Simulation summary

[HSE06] rhombohedral ordered Mg0.5Cd0.5O [No. 166]: hole Fermi surface complexity factor (HSE06) = 21.2, smallest eigenvalue of the HSE06 hole effective mass tensor = 0.72 m_0, HSE06-calculated hole mass mh along the highest-mass direction = 1.97 m_0, minimum same-k energy spacing between the topmost valence band and the next near the valence band maximum in HSE06 = 0.00 eV, assured HSE06 complexity factor for holes = 5.3, assured hole density-of-states effective mass (HSE06) = 4.93 m_0
[HSE06] CdSiP2 chalcopyrite: hole Fermi surface complexity factor (HSE06) = 1.0, smallest eigenvalue of the HSE06 hole effective mass tensor = 0.32 m_0, HSE06-calculated hole mass mh along the highest-mass direction = 0.56 m_0, minimum same-k energy spacing between the topmost valence band and the next near the valence band maximum in HSE06 = 0.19 eV, assured HSE06 complexity factor for holes = 0.9, assured hole density-of-states effective mass (HSE06) = 0.43 m_0
[HSE06] Cu2InAlTe2Se2 [C2]: hole Fermi surface complexity factor (HSE06) = 0.9, smallest eigenvalue of the HSE06 hole effective mass tensor = 0.29 m_0, HSE06-calculated hole mass mh along the highest-mass direction = 0.68 m_0, minimum same-k energy spacing between the topmost valence band and the next near the valence band maximum in HSE06 = 0.08 eV, assured HSE06 complexity factor for holes = 0.9, assured hole density-of-states effective mass (HSE06) = 0.40 m_0